Simulation summary

According to r²SCAN, EuCu in P63/mmc has a volume of the unit cell of 216.0 Å³ and a number of atoms in the cell of 8.